At the r2SCAN meta-GGA level, Tb2Ti2O5S2 (#139) (T = 600 K) shows an a-axis lattice thermal conductivity of 4.4 W m-1 K-1, a lattice contribution to the b-axis thermal conductivity of 4.4 W m-1 K-1 and a lattice thermal conductivity along the c axis of 2.0 W m-1 K-1.

At the r2SCAN meta-GGA level, Ca2AgF6 (#2) (T = 300 K) shows a phonon thermal conductivity of 2.9 W m-1 K-1, a κ_lat without phonon-isotope scattering of 2.9 W m-1 K-1, a lattice thermal conductivity at a grain size of 100 nm of 2.4 W m-1 K-1, a lattice thermal diffusivity αL of 1.1 mm²/s, a volumetric specific heat at constant volume of 2.69 MJ/(m³ K) and a heat-capacity-weighted anharmonic linewidth (% of frequency) of 4.8.